Compound; Space group; Functional; Result
CsCd4As3; R-3m, #166; r2SCAN; "unit cell volume (hexagonal axes) 680.2 Å³; number of formula units Z 3"
Ru4PtNi; Pm; r2SCAN; unit cell volume (Z = 2) 160.4 Å³
RbNa5H6; P-62m, #189; PBEsol; "unit cell volume 191.8 Å³; number of formula units Z 1"
TaSn3Te6Se2; Pm; r2SCAN+rVV10; "unit cell volume 372.2 Å³; number of atoms in the cell 12"
ilmenite TiFeO3; R-3, #148; PBE; unit cell volume (hexagonal axes, 30 atoms) 315.5 Å³
Li2CoMn3O8; R-3m; PBE; "unit cell volume (hexagonal axes) 403.1 Å³; number of formula units Z 3"
Hg2BrCl; I4mm; r2SCAN+rVV10; unit cell volume (8 atoms) 227.3 Å³
Mg3STe2; P-3m1, #164; PET-OMAD-S (machine-learned potential); "unit cell volume 136.8 Å³; number of formula units Z 1"